{"formula": "MoLa2O5", "sg": "No. 83", "xc": "r2SCAN+U", "electron effective mass [electron masses]": 32.00}
{"formula": "scandium(III) selenide (Sc2Se3)", "case": "free-standing 2D crystal, two stacked monolayers, same orientation, selenium above deeper-lying selenium", "xc": "mTASK", "electron affinity [eV]": 4.30}
{"formula": "LiCrMo2O8", "sg": "P-1", "xc": "DFT-HSE06", "calculated least direct gap [eV]": 3.97}
{"formula": "PtRh4V3", "sg": "No. 51", "xc": "DFT-r2SCAN", "magnetic moment [μB per atom]": 0.00}
{"formula": "Th2Cu7Ga3", "sg": "P2/m", "xc": "DFT-r2SCAN", "volume [Å³ per atom]": 16.0}
{"formula": "GaNi3Mn2", "sg": "No. 12", "case": "double counting: fixed, bands: r2scan, kelvin: 600", "xc": "r2SCAN+DMFT at 600 K with a fixed double counting", "magnetic ions' share of the states at the poorer edge of the gap by DMFT, taken as 0 if there is no gap or a wide band sets it [%]": 0.00, "mean lasting moment of the Mn atoms by DMFT [μB]": 3.50}
{"formula": "AlFe2NiTe2", "sg": "No. 194", "case": "double counting: fixed, bands: r2scan, kelvin: 600, wavelength: 5000", "xc": "r2SCAN+DMFT at 600 K with no U on the anions and a fixed double counting", "paramagnet's gap in DMFT's optics [eV]": 0.0, "reflectance at 5000 nm by DMFT [%]": 77, "absorption coefficient at 5000 nm by DMFT [per μm]": 20.7, "weight of the conductivity under 0.5 eV by DMFT, as a share of the bands' [%]": 65, "solar absorptance of a flat surface by DMFT [%]": 56, "daylight transmittance of a metal's 10 nm film by DMFT [%]": 41}
{"formula": "ErSm2Rb3S6", "sg": "No. 12", "xc": "r2SCAN+rVV10 shifted to the HSE06 gap", "remark": "4f levels left out", "onset of direct absorption at 1 per μm [eV]": 3.74, "calculated onset above band gap [eV]": 0.58, "onset of direct absorption at 10 per μm [eV]": 3.83, "direct absorption at 589 nm [per μm]": 0.00, "efficiency of an ideal solar cell 0.5 μm thick by direct absorption [%]": 0.4}
{"formula": "LaFe6Si6", "sg": "P6/mmm", "xc": "DFT-r2SCAN", "remark": "metallic, and in good metals electrons carry most of the heat", "bulk over shear modulus": 1.77, "longitudinal sound speed [km/s]": 6.33, "transverse sound speed [km/s]": 3.59, "mean sound speed [km/s]": 3.99, "Debye temperature [K]": 498, "minimum lattice thermal conductivity [W/(m K)]": 1.3}
{"formula": "BiInAl2Se6", "sg": "C2/c", "xc": "r2SCAN+rVV10", "mean Bader basin volume (Bi) [Å³]": 23.5, "mean Bader basin volume (In) [Å³]": 17.2, "mean Bader basin volume (Al) [Å³]": 6.5, "mean Bader basin volume (Se) [Å³]": 34.9}
{"formula": "Np2FeN3", "sg": "No. 71", "xc": "DFT-r2SCAN", "electrons per atom (filled shells, N 2p)": 3.9, "band centre from the Fermi level (filled shells, N 2p) [eV]": -4.10}
{"formula": "Sc3InO6", "sg": "No. 148", "xc": "DFT-r2SCAN", "density [g/cm³]": 4.535, "mean distance to the nearest neighbour [Å]": 2.064, "lattice constant a [Å]": 5.435, "lattice constant c [Å]": 14.84, "mean distance from the Sc site to its 6 nearest neighbours [Å]": 2.138}
{"formula": "Pd2Se3", "sg": "No. 15", "case": "treated as non-magnetic", "xc": "r2SCAN+rVV10", "density [g/cm³]": 7.42, "cohesive energy [eV/atom]": 3.71, "states at Fermi level [per eV per atom]": 0.445}
{"formula": "Mn3TiP6Te2O24", "sg": "R3", "xc": "r2SCAN+U", "density [g/cm³]": 3.54}
{"formula": "lithium niobate (LiNbO3)", "sg": "No. 160", "xc": "DFT-r2SCAN", "electrons per atom (filled shells, Nb 4d)": 2.6, "band centre from the valence band top (filled shells, Nb 4d) [eV]": -3.83, "electrons per atom (filled shells, O 2p)": 4.9, "band centre from the valence band top (filled shells, O 2p) [eV]": -2.43}
{"formula": "Mn2Pb2Li8O11", "sg": "No. 1", "xc": "r2SCAN+U", "electrons per atom (filled shells, O 2p)": 5.1, "band centre from the valence band top (filled shells, O 2p) [eV]": -2.75}
{"formula": "SnPt3Fe2", "sg": "No. 65", "xc": "DFT-r2SCAN", "formation energy [eV per atom]": -0.33}
{"formula": "Ni3CoIr4Zr4Hf4", "sg": "No. 215", "xc": "DFT-r2SCAN", "density [g/cm³]": 12.73, "mean distance to the nearest neighbour [Å]": 2.801, "lattice constant a [Å]": 6.477, "mean distance from Co to its 8 nearest neighbours [Å]": 2.812, "mean distance from Ni to its 8 nearest neighbours [Å]": 2.802}
{"formula": "PtHfSSe3", "sg": "No. 156", "xc": "HSE06+D3(BJ)", "calculated band gap [eV]": 0.87}
{"formula": "Sc2Cu2Sr3O5S2", "sg": "No. 139", "case": "(101) face, terminated by ScO over O, from the bulk band edges", "xc": "DFT-HSE06", "surface ionization energy [eV]": 4.52}
{"formula": "MnCo2Al", "sg": "P4/mmm", "xc": "mBEEF", "calculated band gap [eV]": 0.00}
{"formula": "Sn2In2CuAgS8", "sg": "No. 44", "case": "T = 300 K", "xc": "DFT-r2SCAN", "lattice thermal conductivity (a) [W/(m K)]": 1.6, "lattice thermal conductivity (b) [W/(m K)]": 1.1, "lattice thermal conductivity (c) [W/(m K)]": 1.4}
{"formula": "SnMgCs2Br6", "sg": "No. 225", "xc": "r2SCAN+rVV10", "field gradient Vzz (Cs) [×10²¹ V/m²]": 0.00, "field gradient Vzz (Mg) [×10²¹ V/m²]": 0.00, "field gradient Vzz (Sn) [×10²¹ V/m²]": 0.00, "field gradient Vzz (Br) [×10²¹ V/m²]": 20.0, "field gradient's asymmetry (Br)": 0.00, "quadrupole coupling size (Br) [MHz]": 149}
{"formula": "cubic BaSnO3", "sg": "Pm-3m", "xc": "r2SCAN's bands fitted to HSE06's (with spin-orbit coupling)", "band gap of the bands used, in HSE06 with spin-orbit coupling [eV]": 2.64}